Calculated properties

DFT (r2SCAN) predicts that Sr3BaS2H4 (Cm, No. 8) has an average bond length from Ba to its 4 closest atoms of 2.697 Å and an average bond length from Sr to its 4 closest atoms of 2.592 Å.